Q: What does DFT-r2SCAN give for ScHf$_{2}$B$_{6}$ in P6/mmm?
A: The mean net atomic charge of Sc from Bader analysis is 1.57 e, the mean net atomic charge of Hf from Bader analysis is 1.70 e and the mean net atomic charge of B from Bader analysis is -0.83 e.

Q: What does MS2 give for LaNiC$_{2}$ in Amm2?
A: The formation energy is -0.22 eV/atom.

Task: estimate the r2SCAN shifted to the HSE06 gap result for CsCdAlF$_{6}$ in Imma.
Answer: direct absorption edge (α = 1 μm⁻¹) 7.91 eV, calculated absorption threshold measured from the band-gap energy 1.09 eV, direct absorption edge (α = 10 μm⁻¹) 8.26 eV, direct contribution to the absorption coefficient at 589 nm 0.00 per μm and ideal solar cell efficiency for a 0.5 μm thick absorber with direct absorption only 0.0 %

Task: estimate the HSE06 with spin–orbit coupling result for mobile electrons in SrVAsO$_{6}$ in P$\bar{3}$1c.
Answer: absolute Seebeck coefficient S(T = 900 K) at doping level N = 1e+18 cm⁻³ -706 uV/K, absolute Seebeck coefficient S(T = 900 K) at doping level N = 1e+19 cm⁻³ -507 uV/K, absolute Seebeck coefficient S(T = 900 K) at doping level N = 1e+20 cm⁻³ -309 uV/K and absolute Seebeck coefficient S(T = 900 K) at doping level N = 1e+21 cm⁻³ -116 uV/K

Q: What does r2SCAN+U give for Sr$_{6}$MnIn(BO$_{3}$)$_{6}$ in P$\bar{1}$ (at 600 K)?
A: The frequency at 50% cumulative lattice thermal conductivity for 100 nm grains is 59 1/cm and the frequency at 90% cumulative lattice thermal conductivity for 100 nm grains is 162 1/cm.

Q: What does DFT-PBEsol give for InAl$_{3}$NSb$_{3}$ in R3m?
A: The softest optical mode frequency at q = 0 (negative if unstable) is 33.54 1/cm.

Q: What does PBE0 give for a nearest-neighbor Ge$_{\mathrm{Si}}$–Mg$_{\mathrm{Si}}$ pair in beta-Si$_{3}$N$_{4}$ in P6$_{3}$/m (remark: Ge_Si–Mg_Si(-2) is lower with its parts further apart)?
A: The (-1/-2) defect level above the top of the valence band is 1.89 eV.

Q: What does DFT-r2SCAN give for Ca2PtGe in Amm2?
A: The dip position in the reflection spectrum is 420 nm and the dip reflectance is 35 %.